Q: What does r2SCAN+rVV10 give for Zr₃PoCl₇ in P1, #1?
A: The average partial charge on zirconium by Bader partitioning is 1.84 e, the average partial charge on polonium by Bader partitioning is -0.65 e and the average partial charge on chlorine by Bader partitioning is -0.70 e.

Q: What does r²SCAN give for Y₂Pd₅Cu₅ in Pmmm, #47?
A: The average partial charge on yttrium by Bader partitioning is 1.83 e, the average partial charge on palladium by Bader partitioning is -0.65 e and the average partial charge on copper by Bader partitioning is -0.08 e.

Q: What does r2SCAN+rVV10 give for C8H7N3O4 in P-1?
A: The average partial charge on carbon by Bader partitioning is 0.78 e, the average partial charge on hydrogen by Bader partitioning is 0.39 e, the average partial charge on oxygen by Bader partitioning is -1.25 e and the average partial charge on nitrogen by Bader partitioning is -1.33 e.

Task: estimate the r²SCAN result for In₄Ga₄Sn in I4/mmm, #139.
Answer: average partial charge on indium by Bader partitioning 0.10 e, average partial charge on gallium by Bader partitioning -0.09 e and average partial charge on tin by Bader partitioning -0.06 e

Q: What does r²SCAN give for Zr2Ti4Ga3C3 in C2/c?
A: The average partial charge on zirconium by Bader partitioning is 1.66 e, the average partial charge on titanium by Bader partitioning is 1.50 e, the average partial charge on gallium by Bader partitioning is -1.01 e and the average partial charge on carbon by Bader partitioning is -2.09 e.

Task: estimate the r2SCAN+U result for Tl₂NiPu₃O₁₂ in P1̄, #2.
Answer: average partial charge on thallium by Bader partitioning 0.86 e, average partial charge on nickel by Bader partitioning 1.45 e, average partial charge on plutonium by Bader partitioning 2.77 e and average partial charge on oxygen by Bader partitioning -0.96 e

Q: What does r2SCAN+U give for Ga2V3O8 in C2/c?
A: The average partial charge on gallium by Bader partitioning is 1.95 e, the average partial charge on vanadium by Bader partitioning is 2.05 e and the average partial charge on oxygen by Bader partitioning is -1.26 e.

Q: What does r²SCAN give for Ni12GaGe3 in P4/mmm?
A: The average partial charge on nickel by Bader partitioning is -0.09 e, the average partial charge on gallium by Bader partitioning is 0.46 e and the average partial charge on germanium by Bader partitioning is 0.22 e.

Task: estimate the r²SCAN result for Sc2GaSb in Cmcm.
Answer: average partial charge on scandium by Bader partitioning 1.54 e, average partial charge on gallium by Bader partitioning -1.43 e and average partial charge on antimony by Bader partitioning -1.65 e

Task: estimate the r²SCAN result for Mg₂VRh₅B₂ in P4/mbm, #127.
Answer: average partial charge on magnesium by Bader partitioning 1.64 e, average partial charge on vanadium by Bader partitioning 1.15 e, average partial charge on rhodium by Bader partitioning -0.86 e and average partial charge on boron by Bader partitioning -0.05 e

Q: What does r²SCAN give for Co₇Ir in Fm3̄m, #225?
A: The average partial charge on cobalt by Bader partitioning is 0.13 e and the average partial charge on iridium by Bader partitioning is -0.90 e.

Q: What does r²SCAN give for NaPt₃B in P6/mmm, #191?
A: The average partial charge on sodium by Bader partitioning is 0.82 e, the average partial charge on platinum by Bader partitioning is -0.44 e and the average partial charge on boron by Bader partitioning is 0.48 e.